r2SCAN+U gives orthorhombic La3Ni2O7 in Cmcm, #63 (absolute temperature 300 K) an a-axis κph within one 100 nm crystallite of 1.4 W m⁻¹ K⁻¹, a lattice thermal conductivity κL of an individual 100 nm crystallite along the b axis of 1.9 W m⁻¹ K⁻¹ and a c-axis lattice thermal conductivity of a single 100 nm grain of 2.3 W m⁻¹ K⁻¹.